* NaCe₄S₅ (No. 87): r²SCAN energy above the convex hull 13 meV atom⁻¹, cohesive energy (E_coh) 5.41 eV atom⁻¹, Fermi-level density of states 0.56 per eV per atom, bare Sommerfeld coefficient 13.2 mJ/(mol K²), ρ_calc 5.06 g cm⁻³
* Sr₂ZnGa₄Ge₃ (No. 115): r²SCAN energy above the convex hull 74 meV atom⁻¹, cohesive energy (E_coh) 3.17 eV atom⁻¹, Fermi-level density of states 0.23 per eV per atom, bare Sommerfeld coefficient 5.4 mJ/(mol K²), ρ_calc 5.72 g cm⁻³
* Mg2Ir2Ge (P4/mbm): r²SCAN energy above the convex hull 42 meV atom⁻¹, cohesive energy (E_coh) 4.75 eV atom⁻¹, Fermi-level density of states 0.53 per eV per atom, bare Sommerfeld coefficient 6.30 mJ/(mol K²), ρ_calc 9.97 g cm⁻³, formation energy per atom including spin-orbit coupling -0.410 eV atom⁻¹
* LaY2Co4Ga2 (C2/m), +0.75% uniaxial strain along [001]: PBEsol+DMFT Sommerfeld coefficient γ 37.917 mJ/(mol K²)
* ZrMoGe₂Sb₂ (No. 99): PBEsol+DMFT Sommerfeld coefficient γ 5.934 mJ/(mol K²)
* PdAu2Zn (I-4m2): PBEsol+DMFT Sommerfeld coefficient γ 2.240 mJ/(mol K²)
* Sc₆Sb₅As (No. 12): r²SCAN energy above the convex hull 16 meV atom⁻¹, cohesive energy (E_coh) 4.50 eV atom⁻¹, Fermi-level density of states 0.14 per eV per atom, bare Sommerfeld coefficient 4.1 mJ/(mol K²), ρ_calc 5.37 g cm⁻³, formation energy per atom including spin-orbit coupling -1.184 eV atom⁻¹
* BaAgBi (No. 187): GGA-PBEsol softest optical mode frequency at q = 0 (negative if unstable) 44.63 1/cm, average linear thermal expansion coefficient at 300 K 16.14 10⁻⁶/K, CTE perpendicular to c at 300 K 12.84 10⁻⁶/K, linear thermal expansion coefficient parallel to the c axis at 300 K 22.73 10⁻⁶/K, average Grüneisen parameter at 300 K 1.463, Cp at 300 K 75.66 J/(mol K)
* SrMg2IrGa (P4/mmm): r²SCAN energy above the convex hull 35 meV atom⁻¹, cohesive energy (E_coh) 3.44 eV atom⁻¹, Fermi-level density of states 0.31 per eV per atom, bare Sommerfeld coefficient 3.65 mJ/(mol K²), ρ_calc 5.45 g cm⁻³, formation energy per atom including spin-orbit coupling -0.400 eV atom⁻¹
* Sr₁₃Mg₂ (No. 2): r²SCAN energy above the convex hull 30 meV atom⁻¹, cohesive energy (E_coh) 1.78 eV atom⁻¹, Fermi-level density of states 0.82 per eV per atom, bare Sommerfeld coefficient 29.1 mJ/(mol K²), ρ_calc 2.54 g cm⁻³
* Pd₂Cu₃Zn₃ (No. 47): r²SCAN energy above the convex hull 32 meV atom⁻¹, cohesive energy (E_coh) 3.34 eV atom⁻¹, Fermi-level density of states 0.32 per eV per atom, bare Sommerfeld coefficient 6.08 mJ/(mol K²), ρ_calc 9.56 g cm⁻³
* Ti₅Sn₃ (No. 193): r²SCAN heat capacity at constant volume (50 K) 48.0 J/(mol K), heat capacity at constant volume (100 K) 116.8 J/(mol K), heat capacity at constant volume (200 K) 170.4 J/(mol K), heat capacity at constant volume (298 K) 185.6 J/(mol K), heat capacity at constant volume (600 K) 196.0 J/(mol K), heat capacity at constant volume (1000 K) 198.4 J/(mol K)
* Na₂LiTaNb₂O₆ (No. 160): r2SCAN, harmonic high-to-low edge ratio of the lowest-lying vibrational band gap at the r2SCAN level (1 if no gap opens) 1.08, zero-point energy (r2SCAN) 68.4 meV atom⁻¹, S_vib(298 K, r2SCAN) 196 J/(mol K)
* PdCuZn (No. 107): r²SCAN energy above the convex hull 102 meV atom⁻¹, cohesive energy (E_coh) 3.45 eV atom⁻¹, Fermi-level density of states 0.36 per eV per atom, bare Sommerfeld coefficient 2.55 mJ/(mol K²), ρ_calc 9.89 g cm⁻³
* ZrTi₂Ga₄ (No. 139): r²SCAN heat capacity at constant volume (50 K) 43.4 J/(mol K), heat capacity at constant volume (100 K) 103.6 J/(mol K), heat capacity at constant volume (200 K) 149.8 J/(mol K), heat capacity at constant volume (298 K) 162.4 J/(mol K), heat capacity at constant volume (600 K) 171.5 J/(mol K), heat capacity at constant volume (1000 K) 173.6 J/(mol K)
* AuAg (No. 187): GGA-PBEsol entropy at 298.15 K 89.28 J/(mol K)